SrAg2GaSn in Imm2 | hybrid DFT (HSE06) | volume 23.9 Å³ per atom
Na2CaSiSTe3 in Cm | DFT (r2SCAN) | mean electron effective mass 0.50 electron masses
Ca5As3F in I4/mcm | r2SCAN + spin-orbit coupling | undoped Seebeck coefficient (600 K) 86 μV/K | undoped Seebeck coefficient (900 K) 54 μV/K
Ta3TiSi2 in Fmm2 | hybrid DFT (HSE06) | density of states within about 0.2 eV of the Fermi level 0.462 states/eV per atom
amorphous (Ta2O5)0.367(Al2O3)0.3(HfO2)0.217(SiO2)0.117 | r2SCAN+rVV10 (remark: a learned potential made the glass) | harmonic heat capacity (100 K) 0.144 J/(g K) | harmonic heat capacity (150 K) 0.218 J/(g K) | harmonic heat capacity (200 K) 0.278 J/(g K) | harmonic heat capacity (250 K) 0.325 J/(g K) | harmonic heat capacity (300 K) 0.361 J/(g K) | harmonic heat capacity (400 K) 0.411 J/(g K)
NbCu3Se3S in R3m | DFT (r2SCAN) (remark: signs depend on the cell's orientation) | ions' part of the Pockels coefficient (r33) -0.13 pm/V | ions' part of the Pockels coefficient (r22) 0.09 pm/V | ions' part of the Pockels coefficient (r51) 0.03 pm/V | ions' part of the Pockels coefficient (r13) 0.11 pm/V
CuIr3Ca2Ge4 in P-4m2 | DFT (r2SCAN) | electrons per atom (filled shells, Ir 5d) 8.2 | band centre from the Fermi level (filled shells, Ir 5d) -3.05 eV | electrons per atom (filled shells, Cu 3d) 9.7 | band centre from the Fermi level (filled shells, Cu 3d) -3.49 eV | electrons per atom (filled shells, Ge 4s) 1.5 | band centre from the Fermi level (filled shells, Ge 4s) -9.41 eV
SnPrLi in P63mc | DFT (r2SCAN) (remark: without LO-TO splitting) | highest zone-center phonon frequency 397 cm⁻¹
chalcopyrite Ga0.5Al0.5As in I-42d, Ga vacancy defect | r2SCAN with HSE06 band edges | transition level above valence band (-1/-2) 0.79 eV | transition level below conduction band (-1/-2) 1.29 eV | transition level above valence band (-2/-3) 1.22 eV | transition level below conduction band (-2/-3) 0.85 eV
mullite-type PbAlO4B, conduction-band electrons | HSE06 + spin-orbit coupling | Seebeck coefficient at 900 K (doping 1e+18 per cm³) -742 μV/K | Seebeck coefficient at 900 K (doping 1e+19 per cm³) -544 μV/K | Seebeck coefficient at 900 K (doping 1e+20 per cm³) -346 μV/K | Seebeck coefficient at 900 K (doping 1e+21 per cm³) -153 μV/K
TiCaK2Se4 in P2/m | HSEsol | calculated smallest direct gap 0.907 eV
ordered Sr0.5Ca0.5PbS2 in Imma | MACE-MPA-0 (machine-learned potential) (remark: without LO-TO splitting) | highest zone-center phonon frequency 247 cm⁻¹
neptunium triiodide (NpI3) in Cmcm, (001) face, top layer I, then NpI, I and I | r2SCAN+rVV10 | outer atoms move out from slab middle (I) 0.07 Å
GaSb/In0.5Ga0.5As0.375Sb0.625 on GaSb(001) | HSE06 + spin-orbit coupling | electron barrier from the first layer into the second -0.437 eV | hole barrier from the first layer into the second 0.131 eV | calculated first layer's gap 0.589 eV | calculated second layer's gap 0.284 eV
ZnNa2Ge in Cmcm | r2SCAN + spin-orbit coupling (remark: The undoped crystal's own electrons and holes change the coefficient by 10 μV/K or more up to 10²⁰ per cm³ at 300 K, up to 10²⁰ at 600 K and up to 10²⁰ at 900 K, and the second set's often at heavier doping and lower temperature too. Those values, of which some even have their sign reversed, hang on the overlap, and on giving electrons and holes the same relaxation time. r2SCAN can close a real gap. HSE06 gives these bands no gap) | undoped Seebeck coefficient (300 K) -35 μV/K | undoped Seebeck coefficient (600 K) -48 μV/K | undoped Seebeck coefficient (900 K) -52 μV/K
Cu2CdSnTe3Se in Cm, (010) surface, ending in Cu over 2 Te, from the bulk band edges | hybrid DFT (HSE06) | surface electron affinity 5.03 eV